{"compound": "Ti3SbN", "space_group": "No. 63", "method": "r2SCAN", "permittivity at 633 nm (ε1)": -1.1, "permittivity at 633 nm (ε2)": 17}
{"compound": "PtAu3", "space_group": "C2/m", "system": "neutral Pt vacancy, 32-atom cell, Pt-rich", "method": "PET-OMat-S (machine-learned potential)", "formation energy [eV]": 0.42}
{"compound": "Rb2Li2ThO4", "space_group": "C2/m", "method": "HSE06", "computed least direct gap [eV]": 5.22, "computed band gap with spin-orbit coupling [eV]": 4.87, "computed least direct gap with spin-orbit coupling [eV]": 5.10}
{"compound": "PtZr5", "space_group": "No. 123", "method": "r2SCAN", "permittivity at 633 nm (ε1)": -7.1, "permittivity at 633 nm (ε2)": 22}
{"compound": "MoBr6", "space_group": "No. 162", "system": "at 1.5 GPa", "method": "LDA", "lowest optical phonon at the zone centre (negative if imaginary) [cm⁻¹]": 55.67}
{"compound": "Cs8Ga27Sb19", "space_group": "R3", "method": "r²SCAN+rVV10", "volume [Å³ per atom]": 28.2}
{"compound": "PuCe3Ca4N8", "space_group": "No. 166", "method": "r2SCAN", "hole mass (in the ab plane) [m_e]": 1.2, "hole mass (along c) [m_e]": 4.4}
{"compound": "C13H14N2O2", "space_group": "P-1", "method": "r²SCAN+rVV10", "electrons per atom (filled shells, C 2p)": 2.7, "band centre from the valence band top (filled shells, C 2p) [eV]": -5.36, "electrons per atom (filled shells, H 1s)": 0.7, "band centre from the valence band top (filled shells, H 1s) [eV]": -5.91, "electrons per atom (filled shells, O 2p)": 4.6, "band centre from the valence band top (filled shells, O 2p) [eV]": -4.15}